Calculated properties

formula  symmetry  method  enthalpy of formation [eV per atom]
ZrHf3S5Se3  P3m1  r²SCAN+D3(BJ)  -1.77
InCu2AgPd2  P3m1  SevenNet-0 (machine-learned potential)  -0.15
LaY2TiO  P4/mmm  SCAN+rVV10  -1.17
chalcopyrite AgInS2  I-42d  DFT-HSE06  -0.55